compound  space group  functional  m$_{e}$*[010] [m_e]  a-axis electron effective mass [m_e]
Rb$_{3}$Mg$_{2}$NpS$_{6}$  No. 12  r2SCAN+rVV10  3.6  8.9